Crystal  Symmetry  Case  Functional  Cleaving energy [J/m2]
NbMoS4  C2/m  sheet, 1 layer  PBE+D3(BJ)  0.6
SnO  Pmn21  sheet, 4 layers  DFT-LDA  0.3
CdH2O2  P-3m1  sheet, 1 layer  r2SCAN+rVV10  0.6
LiC$_{12}$  P6/mmm  2D form, 1 layer  DFT-LDA  0.2
InSe  R3m  2D form, 2 layers  SevenNet-l3i5+D3(BJ) (machine-learned potential)  0.3
Sb$_{2}$SeTe$_{2}$  R3m  2D form, 1 layer  PBE+D3(BJ)  0.5
ordered GaTe$_{0.5}$Se$_{0.5}$  R3m  2D form, 3 layers  PBE+D3(BJ)  0.3
1T-SnSSe  -  2D form, 3 layers  MACE-MPA-0+D3(BJ) (machine-learned potential)  0.4
ordered Sn$_{0.5}$Ge$_{0.5}$Sb$_{2}$Se$_{4}$  Cm  2D form, 1 layer  PBE+D3(BJ)  0.4
3R-ZrCl$_{2}$  -  2D form, 3 layers  PBE+D3(BJ)  0.3
Ge$_{5}$SiP$_{6}$  Cm  2D form, 1 layer  PBE+D3(BJ)  0.5
ordered InSe$_{0.5}$S$_{0.5}$  R3m  2D form, 2 layers  PET-OMAD-S+D3(BJ) (machine-learned potential)  0.5